First-principles data

[DFT-r2SCAN] Ag2Ca3Si4 (C2/m, monoclinic): EFG tensor eigenvalue V_zz for Ag = 13.8 ×10²¹ V/m², EFG asymmetry parameter η at the Ag site = 0.58